Calculated properties

r2SCAN+rVV10 gives BiAuCa2 (Fm-3m, no. 225) a valence-band separation Ev1 − Ev2 of 1.35 eV. r2SCAN+rVV10 gives lizardite-1T (Mg3Si2O9H4) a valence-band separation Ev1 − Ev2 of 0.00 eV. r2SCAN+rVV10 predicts that Ca6As2PCl3 (C2/m, no. 12) has a valence-band separation Ev1 − Ev2 of 0.00 eV. r2SCAN gives Sn2GeF6 (P-1, no. 2) a valence-band separation Ev1 − Ev2 of 0.29 eV. r2SCAN+rVV10 predicts that ordered Mg0.8Cd0.2Se (P3m1, no. 156) has a valence-band separation Ev1 − Ev2 of 0.00 eV. r2SCAN predicts that Bi2PtRuZr2 (I-42d, no. 122) has a valence-band separation Ev1 − Ev2 of 0.00 eV. r2SCAN gives ScBi2Na3S6 (C2/m, no. 12) a valence-band separation Ev1 − Ev2 of 0.73 eV. r2SCAN+rVV10 predicts that Rb2P2S6 (Immm, no. 71) has a valence-band separation Ev1 − Ev2 of 0.14 eV. r2SCAN+rVV10 gives AgLaSe2 (Cc, no. 9) a valence-band separation Ev1 − Ev2 of 0.14 eV. r2SCAN+rVV10 gives ordered Ba0.5Sr0.5S (R3m, no. 160) a valence-band separation Ev1 − Ev2 of 0.23 eV. r2SCAN+rVV10 gives C12H13ClN2O (Pmn21) a valence-band separation Ev1 − Ev2 of 0.00 eV. r2SCAN+rVV10 gives TeO2 (C2/c) a valence-band separation Ev1 − Ev2 of 1.23 eV.